First-principles data

At the PBEsol+DMFT at 600 K with a fixed double counting, paramagnetic level, NiCo in Pmma shows a DMFT-calculated electronic gap of the paramagnet of 0.0 eV, a DMFT quasiparticle mass enhancement m*/m<sub>b</sub> of 2.37, a coefficient of the T-linear electronic heat capacity per formula unit in DMFT of 48.8 mJ/(mol K²), a highest DMFT-calculated instantaneous local moment along the quantization axis of 1.68 Bohr magnetons and a largest long-lived local moment along one axis in paramagnetic DMFT of 1.04 Bohr magnetons. According to r²SCAN, Al<sub>4</sub>Pd<sub>3</sub>Ir in R3 has an absorptive part of the interband relative permittivity at 0.5 eV of 56, an absorptive part of the interband relative permittivity at 0.75 eV of 26, an absorptive part of the interband relative permittivity at 1 eV of 14, an absorptive part of the interband relative permittivity at 1.25 eV of 17, an absorptive part of the interband relative permittivity at 1.5 eV of 21 and an absorptive part of the interband relative permittivity at 2 eV of 19.